According to the study of adsorption in BEEF-vdW (on RPBE's structures), the (001) surface plane of SrPd$_{3}$P$_{2}$ (C2/m) has a BEEF-vdW ensemble spread of the H* binding energy of 0.14 eV.